Crystal, Symmetry, Functional, Result
AgZn2GaO4, I-42m, SevenNet-0 (machine-learned potential), unit cell volume 211.3 Å³; number of atoms in the cell 16
Zr3Pd4As4, "I-42m, #121", DFT-PBEsol, unit cell volume 436.3 Å³; number of formula units Z 2
Pt2CuGa, I4/mmm, DFT-r2SCAN, unit cell volume (8 atoms) 111.4 Å³
rock-salt CsBr, "Fm-3m, #225", r2SCAN+rVV10, unit cell volume 376.8 Å³; number of formula units Z 4
Ag2AuTlTiS4, "P-42m, #111", DFT-PBEsol, unit cell volume 219.2 Å³; number of formula units Z 1
HgZn3S2Se2, Cmm2, HISS, unit cell volume 359.7 Å³; number of formula units Z 2
La2PdCuGe2, "P-6m2, #187", DFT-PBEsol, unit cell volume 131.2 Å³; number of formula units Z 1
CoPd2Ni, "Cmmm, #65", PET-OMat-S (machine-learned potential), unit cell volume (8 atoms) 105.7 Å³